DFT results

Within DFT (r2SCAN), strontium calcium magnesium fluoride (SrCa2MgF8) [P2/m] is found to have a K_0 of 84 GPa.
Within r2SCAN+rVV10, a (001) slab of indium tantalum oxide (InTaO3) [C2/m] is found to have a specific surface energy of 0.31 J m-2.
Within HSE06+D3(BJ), YBiO2I2 [P4mm] is found to have a ΔH_f of -2.16 eV atom⁻¹.
Within the study of a defect (r2SCAN, against HSE06's band edges), interstitial H in scandium molybdenum oxide (Sc2Mo3O12) [R-3c] is found to have a defect formation energy (DFE) with E_F at the center of the band gap, under defect-favoring growth conditions of 0.26 eV.
F5Fe3O [Cmmm] was studied in r2SCAN+U, where its E above hull equals 26 meV per atom and its D_calc equals 4.35 g/cm3.
Within r2SCAN+rVV10, As4BrNaO6 [Pnma] is found to have an average atomic basin volume of sodium from Bader analysis of 8.6 Å³, an average atomic basin volume of arsenic from Bader analysis of 16.5 Å³, an average atomic basin volume of oxygen from Bader analysis of 14.6 Å³ and an average atomic basin volume of bromine from Bader analysis of 33.5 Å³.
rubidium tin molybdenum fluoride (RbSn2MoF8) [P-1] was studied in r2SCAN+U, where its effective hole mass 4° away from the [110] direction equals 13 m_0 and its effective hole mass along a direction tilted 6° from the normal to the a–b plane equals 25 m_0.
Ba3Sr [Cmcm] was studied in DFT (r2SCAN), where its E_coh equals 1.97 eV atom⁻¹ and its D_calc equals 3.31 g/cm3.